Task: estimate the HSE06 result for Ba3InLaP4 (space group P-43n).
Answer: cell volume (Z = 8) 2249 Å³

Task: estimate the PET-OMat-S (machine-learned potential) result for wurtzite InSb (space group P63mc).
Answer: volume of the unit cell (4 atoms) 146.1 Å³

Task: estimate the PET-MAD-S 1.6 (machine-learned potential) result for cadmium(II) sulfide (space group P63/mmc).
Answer: unit-cell volume 81.98 Å³, number of atoms in the cell 4 and volume per atom 20.49 Å³

Task: estimate the MACE-MPA-0 (machine-learned potential) result for Ge2O8SiSn (space group P1).
Answer: unit-cell volume 204.4 Å³ and number of formula units Z 1

Task: estimate the MACE-MPA-0 (machine-learned potential) result for thiospinel nickel cobalt sulphide.
Answer: volume of the unit cell 819.4 Å³ and number of atoms in the cell 56

Q: What does PET-MAD-S 1.6 (machine-learned potential) give for Mo5Ta (space group P4/mmm)?
A: The cell volume V is 96.59 Å³ and the number of formula units Z is 1.

Task: estimate the PET-OMat-S (machine-learned potential) result for Ge2PbSn (space group P-4m2).
Answer: cell volume 127.1 Å³ and number of formula units Z 1

Q: What does PBE give for Al3InN4 (space group Pmmm)?
A: The volume of the conventional unit cell is 78.49 Å³ and the number of formula units Z is 1.

Task: estimate the PW91 result for AuGaSSe (space group I212121).
Answer: unit-cell volume 376.9 Å³ and number of formula units Z 4

Q: What does r2SCAN give for CSn7 (space group Pm)?
A: The cell volume (8 atoms) is 237.2 Å³.

Q: What does r2SCAN+D3(BJ) give for S3SeVW (space group P3m1)?
A: The unit-cell volume is 219.6 Å³, the number of atoms in the cell is 12 and the volume per atom is 18.30 Å³.

Q: What does r2SCAN+U give for Na2FeAlO4 (space group Pc)?
A: The unit cell volume (Z = 2) is 207.7 Å³ and the volume per atom is 12.98 Å³.